First-principles data

RhCu4 (#87)
functional: PBEsol
volume of the conventional unit cell: 118.8 Å³
number of atoms in the cell: 10

AgCuAl4 (I422)
functional: LDA
volume of the conventional unit cell (Z = 2): 186.2 Å³

Be5Te3Se2 (#5)
functional: r²SCAN
volume of the conventional unit cell: 407.0 Å³
number of formula units Z: 2

GaIn3SbAs3 (#25)
functional: r²SCAN
volume of the conventional unit cell: 229.1 Å³
number of atoms in the cell: 8

RbSbF6 (R-3)
functional: SevenNet-l3i5 (machine-learned potential)
volume of the conventional unit cell (hexagonal axes, Z = 3): 426.7 Å³

WGeSi (#107)
functional: PET-MAD-S 1.6 (machine-learned potential)
volume of the conventional unit cell (Z = 2): 85.07 Å³

Nb2Zr4C3S3 (#15)
functional: r²SCAN
volume of the conventional unit cell: 714.7 Å³
number of formula units Z: 4
volume per atom: 14.89 Å³

HfZr3Se8 (P-4m2)
functional: MACE-MPA-0+D3(BJ) (machine-learned potential)
volume of the conventional unit cell (12 atoms): 278.4 Å³
volume per atom: 23.20 Å³

monoclinic V2MnO6
functional: r2SCAN+rVV10
volume of the conventional unit cell: 196.2 Å³
number of atoms in the cell: 18

SnLa3Li3Si2 (#189)
functional: r²SCAN
volume of the conventional unit cell (Z = 1): 222.0 Å³

Mn5Co6Ga (Cmmm)
functional: PBEsol
volume of the conventional unit cell: 266.7 Å³
number of formula units Z: 2

HfPbO3 (#161)
functional: PBEsol
volume of the conventional unit cell (hexagonal axes): 419.7 Å³
number of atoms in the cell: 30
volume per atom: 13.99 Å³